Co$_4$InO$_8$ [No. 8] was studied in r2SCAN+U, where its paramagnetic Curie–Weiss temperature equals 12 K.